indium monobromide (InBr) (#63) by r²SCAN => unit-cell volume 260.3 Å³, number of atoms in the cell 8
Bi2 Cu1 K1 O2 S2 (#115) by rev-vdW-DF2 => cell volume (Z = 1) 150.2 Å³
beta-tellurium(IV) oxide by rev-vdW-DF2 => volume of the conventional unit cell (24 atoms) 363.7 Å³
B6 Co21 Tb2 (#225) by GGA-PBE => conventional cell volume 1213 Å³, number of formula units Z 4
O6 Sr2 Ti1 Zr1 (#14) by r²SCAN => unit cell volume 258.0 Å³, number of formula units Z 2
Au4 Cu9 Sr1 (#140) by r²SCAN => volume of the conventional unit cell 880.3 Å³, number of atoms in the cell 56, volume per atom 15.72 Å³
LiCu2Ge (Fm-3m) by GGA-PBEsol => conventional cell volume (Z = 4) 195.6 Å³
ZnGa4P4S (R3m) by PET-MAD-S 1.6 (machine-learned potential) => unit cell volume (hexagonal axes, 30 atoms) 604.1 Å³
Mn2 Sc1 Si2 (#139) by LDA+U => unit cell volume (10 atoms) 137.7 Å³, volume per atom 13.77 Å³
Ga2 N3 Y1 (#11) by GGA-PBEsol => unit cell volume (Z = 2) 153.8 Å³
Cd4 Hg1 S6 Zn1 (#6) by rev-vdW-DF2 => conventional cell volume 299.9 Å³, number of formula units Z 1
dithallium sulfide (Tl2S) (#157) by r²SCAN+rVV10 => unit cell volume (Z = 3) 260.5 Å³, volume per atom 28.94 Å³
Mo1 W6 (#12) by PET-OMat-S (machine-learned potential) => unit cell volume (Z = 2) 225.6 Å³
RbGeTe2 (I4/mcm) by PET-OMat-S (machine-learned potential) => unit cell volume (16 atoms) 583.9 Å³
Cl6 Li1 Sn1 V1 (#163) by r²SCAN+U => unit cell volume (18 atoms) 431.5 Å³
Ba1 O6 Sr1 Zr2 (#44) by GGA-PBEsol => volume of the conventional unit cell (20 atoms) 283.5 Å³, volume per atom 14.18 Å³
WC-type molybdenum monophosphide by OFR2 => volume of the unit cell 28.67 Å³, number of formula units Z 1
Ag2 Sr1 Te2 (#15) by r²SCAN => unit cell volume 625.2 Å³, number of atoms in the cell 20, volume per atom 31.26 Å³
Ge1 Ru1 (#62) by r²SCAN => unit cell volume (8 atoms) 117.8 Å³
Na1 O3 Ru1 (#11) by GGA-PBEsol => volume of the unit cell 118.8 Å³, number of atoms in the cell 10, volume per atom 11.88 Å³
B2 iron monosilicide by r²SCAN => unit cell volume (Z = 1) 20.28 Å³, volume per atom 10.14 Å³
Mo1 Nb2 Ta1 W4 (#12) by r²SCAN+SOC => cell volume (Z = 2) 264.2 Å³, volume per atom 16.51 Å³
Hf3 O24 Ra1 V8 (#2) by HSE => unit cell volume (36 atoms) 518.0 Å³
CuFe (P-6m2) by EAM (force field) => volume of the conventional unit cell (2 atoms) 23.87 Å³, volume per atom 11.93 Å³
N1 P1 Ti2 (#194) by MS2 => cell volume V 97.11 Å³, number of atoms in the cell 8, volume per atom 12.14 Å³
Lu1 O6 Sc1 Y2 (#156) by GGA-PBE => cell volume (10 atoms) 128.8 Å³, volume per atom 12.88 Å³
Cu14 Ge1 Mn1 (#123) by r²SCAN => unit cell volume (16 atoms) 190.3 Å³
K4SnPbSe2Te2 (Pm) by PET-OMat-S+D3(BJ) (machine-learned potential) => cell volume V (Z = 1) 391.6 Å³, volume per atom 39.16 Å³
In2AlP2Sb (P3m1) by HSE => unit cell volume 160.3 Å³, number of formula units Z 1
trigonal rubidium hexafluorogermanate by r²SCAN+rVV10 => cell volume 135.7 Å³, number of formula units Z 1
Co1 Ir1 Rh1 V1 (#47) by GGA-PBEsol => unit-cell volume (Z = 1) 50.01 Å³
Ga1 In1 S1 Se1 (#160) by PET-OMAD-S+D3(BJ) (machine-learned potential) => unit cell volume (hexagonal axes) 284.0 Å³, number of formula units Z 3, volume per atom 23.67 Å³